Simulation summary

zircon-type scandium orthovanadate (I4₁/amd); DFT-r2SCAN; theoretical density 3.78 g cm⁻³; signed distance to the hull of all other phases (positive above) -55 meV atom⁻¹; E_coh 6.48 eV/atom; vs experiment: density 3600 kg/m³
PdSi₉ (R3̄m), without spin polarization; DFT-r2SCAN; theoretical density 3.09 g cm⁻³; E_coh 4.66 eV/atom; D(EF) 0.107 per eV per atom
MoZn3 (Pm-3m); DFT-r2SCAN; theoretical density 8.66 g cm⁻³; signed distance to the hull of all other phases (positive above) -42 meV atom⁻¹; E_coh 2.59 eV/atom; D(EF) 0.21 per eV per atom
Ti2Co (Fd-3m); DFT-r2SCAN; theoretical density 5.86 g cm⁻³
Ti₇Mn₈ZnH₂ (Cmmm); DFT-r2SCAN; theoretical density 5.83 g cm⁻³; E_coh 3.74 eV/atom; D(EF) 0.83 per eV per atom
amorphous 57.1SnO₂–14.3In₂O₃–28.6ZnO (mol%); r2SCAN+rVV10 (remark: a learned potential made the glass); density (d) 6.426 g cm⁻³; elastic modulus 102.106 GPa; average cation CN 5.441; average bond distance 2.077 Å; energy of formation from the elements -1.713 eV/atom
NiGaMoO₄ (Imma); r2SCAN+U; theoretical density 6.25 g cm⁻³; signed distance to the hull of all other phases (positive above) 17 meV atom⁻¹
RbBaBiF₆ (Cm); r2SCAN+U; theoretical density 5.40 g cm⁻³; signed distance to the hull of all other phases (positive above) 26 meV atom⁻¹
amorphous Zn49Ga25Zr20In6 oxide; r2SCAN+rVV10 (remark: a learned potential made the glass); mass per unit volume 5.42 g cm⁻³
C54 titanium digermanide; DFT-PBEsol; theoretical density 6.90 g cm⁻³; signed distance to the hull of all other phases (positive above) -60 meV atom⁻¹; D(EF) 0.36 per eV per atom; vs experiment: density 6.69 g/cm³ (TiSi2 type, X-ray)
Fe5Co6Si (Immm); DFT-r2SCAN; theoretical density 8.09 g cm⁻³; signed distance to the hull of all other phases (positive above) 13 meV atom⁻¹; E_coh 4.97 eV/atom; D(EF) 0.29 per eV per atom
LaZnSiSb (P4/nmm); r2SCAN+rVV10; theoretical density 6.34 g cm⁻³; signed distance to the hull of all other phases (positive above) 104 meV atom⁻¹; E_coh 4.05 eV/atom; D(EF) 0.26 per eV per atom
HgZn₄S₄Te (R3m); DFT-r2SCAN; theoretical density 5.297 g cm⁻³; ⟨dNN⟩ 2.383 Å; cell parameter a 3.979 Å; c-axis length 49.24 Å; average Hg-site bond length (4 nearest neighbors) 2.533 Å
CeTh3O8 (R-3m); DFT-r2SCAN; theoretical density 9.30 g cm⁻³; signed distance to the hull of all other phases (positive above) 5 meV atom⁻¹; E_coh 7.78 eV/atom
amorphous Fe76Hf16Cr8; DFT-r2SCAN (remark: a learned potential made the glass); mass per unit volume 9.22 g cm⁻³
Sr5W2N7 (P-1); DFT-r2SCAN; theoretical density 5.94 g cm⁻³; signed distance to the hull of all other phases (positive above) -6 meV atom⁻¹; E_coh 5.33 eV/atom
amorphous 91HfO₂–9TeO₂ (mol%); r2SCAN+rVV10 (remark: a learned potential made the glass); mass per unit volume 8.95 g cm⁻³
amorphous Si₀.₆₈Sr₀.₂₇Al₀.₀₅O₀.₅₁N₀.₇₉₇; r2SCAN+rVV10 (remark: a learned potential made the glass); density (d) 3.404 g cm⁻³; elastic modulus 121.774 GPa; average cation CN 4.747; average bond distance 2.087 Å; energy of formation from the elements -1.923 eV/atom
Ba₂CdSiF₂ (P6₃/mmc); r2SCAN+rVV10; theoretical density 5.11 g cm⁻³; signed distance to the hull of all other phases (positive above) 51 meV atom⁻¹; E_coh 4.35 eV/atom
ScCo₆Sn₆ (P6/mmm); DFT-r2SCAN; theoretical density 8.70 g cm⁻³
amorphous Si₀.₇₃B₀.₂₇O₀.₇₈₂N₀.₇₂₂; r2SCAN+rVV10 (remark: a learned potential made the glass); density (d) 2.438 g cm⁻³; elastic modulus 119.172 GPa; average cation CN 3.697; average bond distance 1.631 Å; energy of formation from the elements -1.858 eV/atom
amorphous 81.8In₂O₃–9.1SnO₂–9.1WO₃ (mol%); r2SCAN+rVV10 (remark: a learned potential made the glass); density (d) 6.841 g cm⁻³; elastic modulus 100.580 GPa; average cation CN 5.537; average bond distance 2.134 Å; energy of formation from the elements -1.807 eV/atom
Ta₃AgAu (Cm); DFT-r2SCAN; theoretical density 16.06 g cm⁻³; ⟨dNN⟩ 2.810 Å; cell parameter a 14.29 Å; lattice constant b 4.761 Å; c-axis length 10.52 Å; angle β between the conventional lattice vectors a and c 132.8 deg
amorphous Sb57In11Te18Se14; r2SCAN+rVV10 (remark: a learned potential made the glass); mass per unit volume 6.07 g cm⁻³